Computed values

Crystal; Symmetry; Method; Reflectivity (450 nm) [%]; Reflectivity (550 nm) [%]; Reflectivity (633 nm) [%]; Reflectivity (650 nm) [%]
InRhZn; #189; r²SCAN; 53; 57; 59; 59